Compound; Symmetry; Method; Result
chalcopyrite GaAgS2; I-42d; LDA; "volume of the conventional unit cell 328.2 Å³; number of formula units Z 4; volume per atom 20.51 Å³"
Mo9Ti2Hf; Immm; PBEsol; "unit-cell volume 375.3 Å³; number of atoms in the cell 24; volume per atom 15.64 Å³"
C6H10N2O4; Ibam; r2SCAN+D4; unit cell volume (Z = 4) 687.3 Å³
InAgPI; R3m; PBEsol; "volume of the conventional unit cell (hexagonal axes) 285.8 Å³; number of atoms in the cell 12"
AuPd2W; R-3m; PBEsol; unit-cell volume (hexagonal axes, 12 atoms) 184.6 Å³
SnIn; P63/mmc; PBEsol; "conventional cell volume (Z = 2) 112.6 Å³; volume per atom 28.15 Å³"
Ta7Ni3O20; Cmmm; r2SCAN; "volume of the conventional unit cell (Z = 2) 679.8 Å³; volume per atom 11.33 Å³"
CaCoPH; R-3m; SOGGA11; "cell volume (hexagonal axes) 362.4 Å³; number of formula units Z 6"
InCuSn2; P4/mmm; PET-OMat-S (machine-learned potential); unit cell volume (4 atoms) 93.61 Å³
MgIn2Te4; R-3m; HSE06+D3; "volume of the conventional unit cell (hexagonal axes) 678.3 Å³; number of formula units Z 3; volume per atom 32.30 Å³"
V3InCd2Ag2O12; Cc; r2SCAN; unit cell volume (80 atoms) 1085 Å³
RbClO3; R3m; r2SCAN; "unit cell volume (hexagonal axes) 259.8 Å³; number of atoms in the cell 15"
Mn3P4; Immm; PBEsol; volume of the unit cell (Z = 2) 173.3 Å³
In5GaAs6; Cm; LDA; "unit cell volume 641.6 Å³; number of atoms in the cell 24"
AlB2-type MgB2; P6/mmm; PBEsol, at 300 K with vibrations, on the crystal relaxed again in that; "volume of the unit cell 28.89 Å³; number of atoms in the cell 3; volume per atom 9.630 Å³"
NaBaNiH3; P63/mmc; r2SCAN; "volume of the unit cell (12 atoms) 173.0 Å³; volume per atom 14.42 Å³"